Simulation summary

compound; symmetry; theory; result
Ta2Fe2MoNi; C2/m; r2SCAN; unit cell volume (Z = 2) 166.5 Å³
Ca3O12Se3; P1; r2SCAN; conventional cell volume (18 atoms) 278.1 Å³
Cl2HgPtTe2; P-3m1; r2SCAN+rVV10; "cell volume 158.3 Å³; number of formula units Z 1"
BaPdSc; P4/nmm; r2SCAN; "cell volume V 198.1 Å³; number of atoms in the cell 6"